{"formula": "Sc2Hf5N7", "sg": "I4/mmm", "xc": "anisotropic Eliashberg theory in r²SCAN", "anisotropic Migdal–Eliashberg critical temperature Tc calculated with r²SCAN [K]": 8.4}